Simulation summary

When CeSeCl (space group P4/nmm, No. 129) is calculated with r2SCAN, the cell volume V (Z = 2) is 148.2 Å³. We ran r²SCAN+U on U3MnRb2O11 (space group R-3c, No. 167) and found that its cell volume V (hexagonal axes, 102 atoms) is 1535 Å³. When Sc7WN9 (space group P312) is calculated with r2SCAN, the cell volume V (17 atoms) is 197.5 Å³ and the volume per atom is 11.62 Å³. We ran r2SCAN on TaNb2W3C3 (space group P3m1) and found that its cell volume V is 118.7 Å³ and its number of formula units Z is 1. We ran SevenNet-l3i5 (machine-learned potential) on AuSrSi (space group P-6m2, No. 187) and found that its cell volume V is 75.54 Å³ and its number of formula units Z is 1. When K2FeIO6 (space group P-31c) is calculated with r²SCAN+U, the cell volume V is 292.8 Å³, the number of formula units Z is 2 and the volume per atom is 14.64 Å³. When Ca12CoMn3Zr16O48 (space group P1) is calculated with r2SCAN, the cell volume V is 1060 Å³ and the number of formula units Z is 1. When PbHfN2 (space group P4/nmm) is calculated with r2SCAN, the cell volume V is 128.4 Å³ and the number of atoms in the cell is 8.